{"formula": "Cs4Ag3Au", "sg": "P4/mmm, tetragonal", "xc": "r2SCAN", "unit cell volume [Å³]": 338.4, "number of formula units Z": 1}
{"formula": "ReRu9", "sg": "P-6m2", "xc": "PBEsol", "unit cell volume [Å³]": 136.0, "number of atoms in the cell": 10}
{"formula": "Heusler MnPd2Sb", "sg": "Fm-3m", "xc": "PET-OMat-S (machine-learned potential)", "unit cell volume [Å³]": 270.5, "number of atoms in the cell": 16}
{"formula": "CoAgSi2", "sg": "Pmn21, orthorhombic", "xc": "PBEsol", "unit cell volume (8 atoms) [Å³]": 109.9}
{"formula": "wurtzite GaP", "xc": "PET-MAD-S 1.6+D3(BJ) (machine-learned potential)", "unit cell volume [Å³]": 79.76, "number of atoms in the cell": 4}
{"formula": "CaIn2Te", "sg": "I4/mmm, tetragonal", "xc": "r2SCAN+rVV10", "unit cell volume [Å³]": 245.0, "number of formula units Z": 2, "volume per atom [Å³]": 30.63}
{"formula": "Al4N2PAs", "sg": "P-42m, tetragonal", "xc": "PET-MAD-S 1.6 (machine-learned potential)", "unit cell volume [Å³]": 121.7, "number of formula units Z": 1}
{"formula": "Cs2Rb3KAt6", "sg": "Cm", "xc": "N12", "unit cell volume (Z = 2) [Å³]": 1363}
{"formula": "InN", "xc": "PET-MAD-S 1.6 (machine-learned potential)", "unit cell volume (4 atoms) [Å³]": 62.18}
{"formula": "FeNiCu2", "sg": "I-4m2, tetragonal", "xc": "r2SCAN", "unit cell volume (Z = 2) [Å³]": 91.14, "volume per atom [Å³]": 11.39}
{"formula": "Na6GeSe", "sg": "P-6m2", "xc": "MACE-MPA-0 (machine-learned potential)", "unit cell volume (Z = 1) [Å³]": 217.1}
{"formula": "Hf5RhSb2", "sg": "I4/mcm", "xc": "r2SCAN", "unit cell volume [Å³]": 665.3, "number of atoms in the cell": 32, "volume per atom [Å³]": 20.79}
{"formula": "BiAl2I7", "sg": "P21/m", "xc": "r2SCAN+D4", "unit cell volume [Å³]": 855.2, "number of atoms in the cell": 20, "volume per atom [Å³]": 42.76}
{"formula": "InGaB4", "sg": "Immm, orthorhombic", "xc": "PBEsol", "unit cell volume [Å³]": 125.0, "number of formula units Z": 2}
{"formula": "YbAuTl", "sg": "P-62m, hexagonal", "xc": "r2SCAN", "unit cell volume [Å³]": 214.5, "number of atoms in the cell": 9}
{"formula": "CsAgC2", "sg": "C2/m", "xc": "r2SCAN", "unit cell volume [Å³]": 243.4, "number of formula units Z": 2}